formula; symmetry; theory; remark; result
AlPO4; I-4; PET-MAD-S 1.6 (machine-learned potential); -; conventional cell volume (12 atoms) 185.4 Å³
Ca₂MnTcO₆; P2₁/c, no. 14; DFT (r2SCAN); -; unit cell volume (Z = 2) 218.2 Å³
Sc₅IrIn₄; P4/mmm, no. 123; DFT (PBEsol); -; "volume of the conventional unit cell 205.8 Å³; number of atoms in the cell 10"
TiPt; P2₁/m, no. 11; EAM (force field); doubtful; "unit-cell volume (4 atoms) 64.88 Å³; volume per atom 16.22 Å³"
InSbSeTe₂; C2/m, no. 12; BEEF-vdW; -; "volume of the conventional unit cell 654.6 Å³; number of atoms in the cell 20; volume per atom 32.73 Å³"
LaCoC; P4₂/mmc, no. 131; r²SCAN+rVV10; -; conventional cell volume (6 atoms) 104.4 Å³
Y₂In; P6₃/mmc, no. 194; DFT (PBE); -; "unit cell volume 171.2 Å³; number of formula units Z 2; volume per atom 28.53 Å³"
Mo3S3Se2Te; Cm; rev-vdW-DF2; -; unit cell volume (Z = 2) 360.7 Å³
In₂Al₄N₃P₃; Cm, no. 8; DFT (r2SCAN); -; "conventional cell volume (24 atoms) 397.0 Å³; volume per atom 16.54 Å³"
NaO; P-62m, no. 189; DFT (PBE); doubtful: the cell isn't fully relaxed; "cell volume (12 atoms) 156.8 Å³; volume per atom 13.07 Å³"
Ca₂MgTe₃; P-3m1, no. 164; DFT (LDA); -; "unit-cell volume 172.9 Å³; number of atoms in the cell 6"
CsMg₂Sn₂As₃; Pmmm, no. 47; DFT (PBEsol); -; "cell volume V (8 atoms) 230.8 Å³; volume per atom 28.85 Å³"
NiSbO₄; Imma, no. 74; r²SCAN+U; -; unit cell volume (Z = 4) 298.6 Å³
RhPt2Ga2; P-3m1; DFT (PBEsol); -; "unit cell volume (5 atoms) 76.21 Å³; volume per atom 15.24 Å³"
LiCo₄AlO₈; F-43m, no. 216; hybrid DFT (HSE06); -; "unit cell volume 495.6 Å³; number of formula units Z 4"
L12 LaSn3; Pm-3m; DFT (r2SCAN); -; "unit-cell volume (Z = 1) 110.3 Å³; volume per atom 27.57 Å³"
Tl₅Br₄I; C2/m, no. 12; DFT (PBEsol); -; unit-cell volume (20 atoms) 720.8 Å³
Pd2ZrGa; Fm-3m; r²SCANh; -; "unit-cell volume 262.1 Å³; number of atoms in the cell 16; volume per atom 16.38 Å³"
hcp Mg; P63/mmc; PBE+D3(BJ); -; "volume of the unit cell 43.36 Å³; number of atoms in the cell 2"
Al₄C₂SeS; I-4, no. 82; DFT (r2SCAN); -; "volume of the conventional unit cell 253.3 Å³; number of atoms in the cell 16"
Ta₆V₂Pt; Immm, no. 71; DFT (PBEsol); -; volume of the unit cell (Z = 2) 293.9 Å³
Y₃Si₂Te₂; P-6m2, no. 187; r²SCAN+rVV10; -; "unit cell volume (7 atoms) 173.2 Å³; volume per atom 24.74 Å³"
NaCu₂VSe₄; P-42m, no. 111; r²SCAN+rVV10; -; unit-cell volume (8 atoms) 213.8 Å³
tetragonal CsO₂; -; SCAN; -; "cell volume 139.5 Å³; number of atoms in the cell 6; volume per atom 23.25 Å³"